Calculated properties

crystal	space group	theory	result
CrSe (chromium selenide)	No. 119	DFT-r2SCAN	volume of the conventional unit cell 85.93 Å³; number of formula units Z 2
Sc2HfO5 (scandium hafnium oxide)	No. 63	DFT-r2SCAN	volume of the conventional unit cell (32 atoms) 428.9 Å³
B-O5Ta2	-	r2SCAN+rVV10	volume of the conventional unit cell 330.7 Å³; number of atoms in the cell 28; volume per atom 11.81 Å³
MgGaCl3 (magnesium gallium chloride)	No. 161	DFT-r2SCAN	volume of the conventional unit cell (hexagonal axes, Z = 6) 718.2 Å³; volume per atom 23.94 Å³
YScIn2N4	Pmm2	MS1	volume of the conventional unit cell 103.6 Å³; number of formula units Z 1; volume per atom 12.95 Å³
Al2SSe3Tl2	No. 156	DFT-r2SCAN	volume of the conventional unit cell 184.7 Å³; number of formula units Z 1; volume per atom 23.08 Å³
B2 CdSc	No. 221	DFT-r2SCAN	volume of the conventional unit cell 43.66 Å³; number of formula units Z 1
CaAgSb	P63mc	SCAN+rVV10	volume of the conventional unit cell 145.7 Å³; number of atoms in the cell 6
BaTaO3	Pm-3m	DFT (LDA)	volume of the conventional unit cell 65.82 Å³; number of atoms in the cell 5
FeCu3	R-3m	DFT-r2SCAN	volume of the conventional unit cell (hexagonal axes, 12 atoms) 139.6 Å³
SrPtGe3	Fmm2	DFT-r2SCAN	volume of the conventional unit cell 412.2 Å³; number of formula units Z 4
Sc-Ir-Cu-In compound Sc4IrCu2In	No. 166	DFT-r2SCAN	volume of the conventional unit cell (hexagonal axes) 438.1 Å³; number of formula units Z 3; volume per atom 18.25 Å³